Calculated properties

Al₂Co₃Ga₂Ir (space group Pmmm); PBEsol+DMFT; electronic heat capacity coefficient γ: 13.760 mJ/(mol K²)
La₂RuSn₄ (space group Amm2); DFT (r2SCAN); energy above hull: 42 meV/atom; cohesive energy: 4.52 eV/atom; states at Fermi level: 0.72 per eV per atom; unenhanced Sommerfeld coefficient: 11.90 mJ/(mol K²); density: 7.49 g/cm³; formation energy with spin-orbit coupling: -0.642 eV/atom
Fe₄MoPt₅ (space group P4/mmm); DFT (r2SCAN); energy above hull: 9 meV/atom; cohesive energy: 5.60 eV/atom; states at Fermi level: 0.58 per eV per atom; unenhanced Sommerfeld coefficient: 13.6 mJ/(mol K²); density: 15.18 g/cm³; formation energy with spin-orbit coupling: -0.322 eV/atom
CeLaSi₃ (space group Cmcm); DFT (r2SCAN); energy above hull: 16 meV/atom; cohesive energy: 5.12 eV/atom; states at Fermi level: 0.53 per eV per atom; unenhanced Sommerfeld coefficient: 6.30 mJ/(mol K²); density: 5.34 g/cm³